When FeAs4 (C2/c) is calculated with r2SCAN shifted to the HSE06 gap, the calculated blueshift of the absorption onset from the bandgap is 0.27 eV, the direct absorption onset at α = 10 μm⁻¹ is 1.87 eV, the direct optical absorption coefficient α at λ = 589 nm is 17 per μm and the ideal solar cell efficiency η (thickness L = 0.5 μm, direct absorption) is 24.8 %.

We ran r2SCAN+rVV10 shifted to the HSE06 gap on C10H10HgI2N4 (P-1) and found that its calculated blueshift of the absorption onset from the bandgap is 0.07 eV, its direct absorption onset at α = 10 μm⁻¹ is 2.60 eV, its direct optical absorption coefficient α at λ = 589 nm is 0.00 per μm and its ideal solar cell efficiency η (thickness L = 0.5 μm, direct absorption) is 13.6 %.